Simulation summary

* Sc₂NiB₆ (Pmma, no. 51): DFT-PBE magnetic moment per formula unit 0.00 μB
* WHfMoO₆ (P312, no. 149): PBEsol+SOC (remark: doubtful) magnetic moment per formula unit 0.12 μB
* Cr(OH)Br₂·H₂O (Cm, no. 8): r²SCAN+U+rVV10 magnetic moment per formula unit 3.00 μB
* hafnium disulfide (HfS₂) (R-3m, no. 166): r²SCAN+rVV10 magnetic moment per formula unit 0.00 μB
* BaSmCuS₃ (Cmcm, no. 63): DFT-PBE (remark: 4f moments left out) magnetic moment per formula unit 0.00 μB
* Ti₂SiC MAX phase: DFT (r2SCAN) magnetic moment per formula unit 0.00 μB
* TlVCl₃ (P6₃/mmc, no. 194): DFT-PBE magnetic moment per formula unit 0.00 μB
* Co₆Al₁₉ (C2/m, no. 12): revTPSS magnetic moment per formula unit 0.00 μB
* VMnCoPt (P-1, no. 2): DFT-PBEsol (remark: doubtful; another spin order may be lower) magnetic moment per formula unit 1.29 μB
* PbYTaO6 (P2/c): DFT (r2SCAN) magnetic moment per formula unit 0.00 μB
* Co₂Ir₃Pt₂ (Cmmm, no. 65): DFT (r2SCAN) magnetic moment per formula unit 0.00 μB
* pseudobrookite ferric titanate: DFT-PBEsol magnetic moment per formula unit 0.00 μB